{"formula": "trigonal SrPb₅Te₆", "sg": "#162", "xc": "PBEsol", "volume of the conventional unit cell (12 atoms) [Å³]": 411.4}